First-principles data

Q: What does DFT-HSE06 give for Ir<sub>3</sub>Fe<sub>3</sub>Cu<sub>2</sub> (Cmmm)?
A: The cell volume (Z = 2) is 211.2 Å³ and the volume per atom is 13.20 Å³.

Task: estimate the DFT-r2SCAN result for Cr<sub>2</sub>Pu<sub>2</sub>S<sub>5</sub> (P2<sub>1</sub>/m).
Answer: unit cell volume 390.6 Å³ and number of formula units Z 2

Q: What does PET-MAD-S 1.6+D3(BJ) (machine-learned potential) give for Fr<sub>2</sub>AgAsCl<sub>6</sub> (Fm-3m)?
A: The unit cell volume is 1113 Å³ and the number of formula units Z is 4.

Task: estimate the DFT-r2SCAN result for CoIrGa<sub>2</sub> (P4/mmm).
Answer: cell volume V 51.12 Å³, number of atoms in the cell 4 and volume per atom 12.78 Å³

Q: What does r2SCAN+rVV10 give for Ag<sub>2</sub>BiCl<sub>5</sub> (C2/c)?
A: The unit cell volume (32 atoms) is 823.4 Å³.

Q: What does DFT-PBEsol give for Ti<sub>4</sub>NbN<sub>4</sub> (I4/m)?
A: The unit cell volume is 188.2 Å³ and the number of formula units Z is 2.

Task: estimate the SevenNet-0+D3(BJ) (machine-learned potential) result for ordered Hf<sub>0.5</sub>Zr<sub>0.5</sub>O<sub>2</sub> (I4<sub>1</sub>/a).
Answer: unit-cell volume (24 atoms) 270.2 Å³

Q: What does r2SCAN+D4 give for (PH<sub>3</sub>S)(PH<sub>3</sub>Se) (P-1)?
A: The conventional cell volume (Z = 2) is 307.2 Å³.

Q: What does MACE-MPA-0 (machine-learned potential) give for CdAl<sub>4</sub>P<sub>4</sub>Se (R3m)?
A: The volume of the conventional unit cell (hexagonal axes) is 664.0 Å³ and the number of formula units Z is 3.

Task: estimate the DFT-r2SCAN result for Ir<sub>2</sub>RhCu<sub>21</sub> (P2/m).
Answer: cell volume V 284.6 Å³ and number of atoms in the cell 24

Task: estimate the DFT-HSE06 result for Cu<sub>3</sub>Sn (Pm-3m).
Answer: unit cell volume 57.82 Å³, number of atoms in the cell 4 and volume per atom 14.46 Å³

Task: estimate the DFT-r2SCAN result for Ba<sub>4</sub>PbBi<sub>2</sub>SnO<sub>12</sub> (R-3).
Answer: unit cell volume (hexagonal axes, Z = 3) 947.4 Å³

Task: estimate the DFT-PBEsol result for 19H-silicon carbide (P3m1).
Answer: cell volume V 394.8 Å³ and number of formula units Z 19

Task: estimate the PET-OMat-S+D3(BJ) (machine-learned potential) result for 1T-Sc<sub>2</sub>CCl<sub>2</sub> (P-3m1).
Answer: cell volume 89.14 Å³, number of atoms in the cell 5 and volume per atom 17.83 Å³

Q: What does rev-vdW-DF2 give for neptunyl fluoride (R-3m)?
A: The cell volume (hexagonal axes) is 231.7 Å³ and the number of atoms in the cell is 15.

Task: estimate the PET-MAD-S 1.6 (machine-learned potential) result for Mg<sub>3</sub>HgZn<sub>4</sub>Se<sub>8</sub> (P3m1).
Answer: unit-cell volume 399.0 Å³ and number of formula units Z 1

Q: What does r2SCAN+D3(BJ) give for O1-NiO2 (P-3m1)?
A: The cell volume V is 29.26 Å³ and the number of formula units Z is 1.

Task: estimate the DFT-r2SCAN result for Hf<sub>6</sub>Zr<sub>2</sub>Mn (P-62m).
Answer: unit cell volume 195.7 Å³, number of formula units Z 1 and volume per atom 21.74 Å³

Q: What does DFT-PBE give for Li3Mg2Ga (P63/mmc)?
A: The cell volume is 219.4 Å³ and the number of atoms in the cell is 12.

Q: What does DFT-HSE06 give for Y<sub>5</sub>ScNi<sub>2</sub>Zn<sub>4</sub> (C2/m)?
A: The unit cell volume is 505.0 Å³ and the number of formula units Z is 2.

Task: estimate the DFT-r2SCAN result for NbZn<sub>2</sub>Al (P4/mmm).
Answer: unit cell volume 60.08 Å³ and number of formula units Z 1

Task: estimate the r2SCAN+U result for Cs<sub>2</sub>TlPuBr<sub>6</sub> (Pmmn).
Answer: volume of the unit cell 892.8 Å³ and number of formula units Z 2

Task: estimate the DFT-HSE06 result for Rb<sub>2</sub>InBiBr<sub>4</sub>Cl<sub>2</sub> (P1).
Answer: conventional cell volume 394.6 Å³ and number of formula units Z 1

Q: What does DFT-r2SCAN give for YPd6Sn4 (P-6m2)?
A: The unit cell volume is 209.7 Å³ and the number of formula units Z is 1.